Simulation summary

compound	symmetry	theory	remark	result
fluorite-type PtGa2	Fm-3m	PBEsol	-	cell volume V (12 atoms) 207.7 Å³; volume per atom 17.31 Å³
CuAlTe2 (copper aluminum telluride)	I-42d	revPBE	-	cell volume V 460.5 Å³; number of atoms in the cell 16; volume per atom 28.78 Å³
TiNbC2	R-3m	r2SCAN-L	-	cell volume V (hexagonal axes) 128.8 Å³; number of atoms in the cell 12; volume per atom 10.74 Å³
K3PuNb2O9	P-3m1	r2SCAN	-	cell volume V 204.3 Å³; number of formula units Z 1
RbTaMoO6	Ima2	r2SCAN	-	cell volume V 571.3 Å³; number of formula units Z 4; volume per atom 15.87 Å³
Ra2LaBiO6	R-3	r2SCAN	-	cell volume V (hexagonal axes, 30 atoms) 528.3 Å³
cristobalite-type boron arsenate	-	rev-vdW-DF2	-	cell volume V 137.4 Å³; number of atoms in the cell 12
BaPtAl2	Cmcm	r2SCAN	-	cell volume V 391.6 Å³; number of atoms in the cell 16
Lu2TeH4	R-3m	MACE-MPA-0 (machine-learned potential)	-	cell volume V (hexagonal axes, 21 atoms) 262.8 Å³
Ga5InP6	P3m1	PBEsol	-	cell volume V 251.3 Å³; number of formula units Z 1
AlBN2	P-6m2	rev-vdW-DF2	doubtful: two programs disagree under rev-vdW-DF2	cell volume V (4 atoms) 49.42 Å³; volume per atom 12.36 Å³
Nb3WIr2Pt6	Amm2	r2SCAN	-	cell volume V (Z = 2) 371.3 Å³; volume per atom 15.47 Å³
NiTa2Ge2	C2/m	MACE-MPA-0 (machine-learned potential)	-	cell volume V 303.3 Å³; number of atoms in the cell 20
HfNb2CN2	P-3m1	PBEsol	-	cell volume V 65.88 Å³; number of atoms in the cell 6
Tl2CdSnSe4	I-42m	r2SCAN+rVV10	-	cell volume V 445.6 Å³; number of atoms in the cell 16
CdCl2-type magnesium dichloride	-	PBE+D3	-	cell volume V (hexagonal axes, 9 atoms) 203.7 Å³; volume per atom 22.64 Å³